| Compound | Symmetry | Method | Result |
|---|---|---|---|
| BiSb3Se2Te4 | Cm | PBE+D3(BJ) | volume of the unit cell 605.0 Å³; number of atoms in the cell 20 |
| CoNi3Ga | Cmmm | r2SCAN meta-GGA | volume of the unit cell (Z = 4) 222.0 Å³ |
| CoNiAs | P4/nmm | vdW-DF2 | volume of the unit cell (Z = 2) 82.80 Å³; volume per atom 13.80 Å³ |
| La5Ir2Zn5 | C2/m | r2SCAN+D3(BJ)-ATM | volume of the unit cell (Z = 2) 587.4 Å³ |
| molybdenum phosphide | P-6m2 | PET-OMat-S (machine-learned potential) | volume of the unit cell 29.00 Å³; number of atoms in the cell 2 |
| SnHg2SiAs4 | I-42m | r2SCAN meta-GGA | volume of the unit cell 420.3 Å³; number of formula units Z 2 |
| Co2LiKCl6 | C2/c | r2SCAN+U+rVV10 | volume of the unit cell 964.8 Å³; number of atoms in the cell 40; volume per atom 24.12 Å³ |
| half-Heusler IrZrSb | - | DFT (PBEsol) | volume of the unit cell (Z = 4) 248.8 Å³ |